| formula | symmetry | theory | result |
|---|---|---|---|
| TaNb2CN2 | Cm | AM05 | unit cell volume (12 atoms) 130.1 Å³; volume per atom 10.84 Å³ |
| HfAl2BaO6 | P4/mmm, No. 123 | r²SCAN | unit cell volume (10 atoms) 103.8 Å³ |
| AlGa2GdO6 | R3, No. 146 | PBEsol | unit cell volume (hexagonal axes) 310.2 Å³; number of formula units Z 3 |
| YWF6 | Fm-3m | PBEsol | unit cell volume 590.3 Å³; number of atoms in the cell 32; volume per atom 18.45 Å³ |
| Li2Si4O9 | Pbcn | r2SCAN+rVV10 | unit cell volume (60 atoms) 719.4 Å³; volume per atom 11.99 Å³ |
| hexagonal barium chloride | - | r²SCAN | unit cell volume (Z = 3) 265.0 Å³; volume per atom 29.45 Å³ |
| Ga4Se3Te3 | Pm, No. 6 | PET-OMAD-S (machine-learned potential) | unit cell volume 556.4 Å³; number of atoms in the cell 20 |
| B2 RhGd | - | PBEsol | unit cell volume (2 atoms) 39.50 Å³ |